Formula	Symmetry	System	Functional	Remark	Result
Ti6PtPb	P-4m2, #115	-	r²SCAN	the magnetic order is undecided	max. atomic moment 0.61 Bohr magnetons; saturation magnetisation μ_0M_s 0.04 T; absolute value of the spin polarization at EF 0.00 %
Ca3Hg	Pnma, #62	Hg(4f) photoemission peak, reference: mercury, in space group 166	r²SCAN	-	binding energy relative to the Fermi level 99.99 eV; core-level ΔEb 0.09 eV; initial-state core-level shift 0.52 eV; final-state screening contribution to the chemical shift -0.43 eV
MgIr3B	R-3m, #166	-	r²SCAN	-	formation enthalpy -0.34 eV/atom
Y10RhCd3	P63/mmc, #194	-	r²SCAN	-	average Bader charge of Rh -3.10 e; average Bader charge of Cd -2.03 e
Te2SeO7	Pmn21, #31	F(O), Wyckoff position 2a at (0, 0.1, 0.13), chemical potentials set by the host's decomposition phases	r²SCAN+rVV10 with HSE06 band edges	-	formation energy (charge +1, Fermi level at VBM) -0.62 eV; formation energy (charge -1, Fermi level at VBM) 2.40 eV
CdAlSbS	R3m, #160	-	r²SCAN + spin-orbit coupling	The undoped crystal's own electrons and holes change the coefficient by 10 μV/K or more up to 10¹⁸ per cm³ at 600 K and up to 10¹⁹ at 900 K, and the second set's often at heavier doping and lower temperature too. Those values hang on the gap, and on giving electrons and holes the same relaxation time. r2SCAN usually makes a gap too narrow. HSE06 gives these bands a gap of 0.83 eV	intrinsic conductivity normalised by the relaxation time τ at 300 K 6.6e-05 ×10¹⁸ per Ω m s; intrinsic conductivity normalised by the relaxation time τ at 600 K 0.022 ×10¹⁸ per Ω m s; intrinsic conductivity normalised by the relaxation time τ at 900 K 0.19 ×10¹⁸ per Ω m s
BaGe2P2	P42mc	-	GW (G₀W₀@r²SCAN)	-	calculated direct band gap 1.42 eV; quasiparticle renormalization factor Z at the VBM 0.75; renormalisation factor Z at the conduction-band minimum 0.78; calculated band gap with SOC 1.32 eV; calculated lowest direct bandgap including spin-orbit interaction 1.42 eV
bilayer with GaS on top of SnSe2	-	-	r²SCAN+rVV10 with HSE06 band edges	this method failed a lab check: barrier for holes	VBM of SnSe2 relative to GaS 0.324 eV
Co3Al	Cmcm, #63	-	r²SCAN	-	cobalt 3d occupation number per atom 7.8; occupied Co 3d band center relative to the Fermi level -2.96 eV; aluminum 3p occupation number per atom 2.7; occupied Al 3p band center relative to the Fermi level -4.33 eV
Ca4Ag3Ge	R-3m, #166	Vac(Ca)^× (8-fold site), vs. pure elements, 32 atoms/cell	r²SCAN+SOC	-	E_form 1.52 eV
HgSiSe	P21/m, #11	-	GGA-PBEsol	doubtful	n(589 nm) 2.822; Im(ñ) at 589 nm 4.474
Y4Se2S	R-3m, #166	-	r²SCAN+rVV10	-	interband part of Im ε(ω) at a photon energy of 3 eV 3.6; interband part of Im ε(ω) at a photon energy of 5 eV 5.7
HfCu6Al6	Immm, #71	-	r²SCAN	-	11 component of the elastic stiffness tensor in Voigt notation 234 GPa; 12 component of the elastic stiffness tensor in Voigt notation 70.1 GPa; 13 component of the elastic stiffness tensor in Voigt notation 91.1 GPa; 22 component of the elastic stiffness tensor in Voigt notation 298 GPa; 23 component of the elastic stiffness tensor in Voigt notation 59.5 GPa; 33 component of the elastic stiffness tensor in Voigt notation 270 GPa
Pu3BrCl7	P3m1	-	r²SCAN+rVV10	-	exfoliation energy 9.0 meV/Å^2; E_exfoliation 51 meV/atom; electrostatic potential step across the monolayer 0.04 eV; net magnetic moment of the monolayer 16 μB per formula unit
AgScHfS4	Imma	-	r²SCAN	-	shear modulus 26.5 GPa; elastic modulus (E) 71.3 GPa; Poisson ratio (ν) 0.34; ρ 4.98 g cm⁻³; incompressibility K 76.4 GPa; universal elastic anisotropy index 0.66
NaZr3Te6	P-31m, #162	-	optB86b-vdW	-	net magnetization 0.00 Bohr magnetons per atom
BaCu(SeO3)2	C2/c, #15	-	r²SCAN	-	net magnetization 0.00 Bohr magnetons per atom
ScTl	P4/mmm, #123	-	r²SCAN	-	magnitude of ms(Sc) with SOC 0.42 Bohr magnetons
Ca8Zn3CoSi8O28	P-4	-	r²SCAN+U	-	E_above_hull 9 meV/atom; ρ 3.40 g cm⁻³
K2Hg2CdSe4	C2/m, #12	-	r²SCAN+rVV10	-	formation enthalpy -0.76 eV/atom
Ag3Zn	Pmmn, #59	-	r²SCAN	-	intraband plasma frequency 8.26 eV; square root of the mean-square Fermi velocity 13.1 ×10⁵ m/s; ρ0 × λ 9.84 ×10⁻¹⁶ Ω m²; lowest free-carrier plasma energy 7.50 eV; maximum plasma energy ħω_p 9.16 eV; resistivity–mean free path product along the best axis 8.13 ×10⁻¹⁶ Ω m²
CeAgCl6	C2/m, #12	-	HSE	-	calculated direct band gap 1.59 eV
W2TeSeS2	P3m1, #156	-	r²SCAN+rVV10	-	cell volume per atom 20.4 Å^3/atom
BaAc2TiN4	Cmcm, #63	-	r²SCAN	-	Vzz(Ba) 7.72 ×10²¹ V/m²; η of the EFG at Ba 0.49; absolute value of the nuclear quadrupole coupling constant of barium 44.1 MHz; frequency of the uppermost Ba NQR line 22.9 MHz; Vzz(Ac) -12.0 ×10²¹ V/m²; η of the EFG at Ac 0.52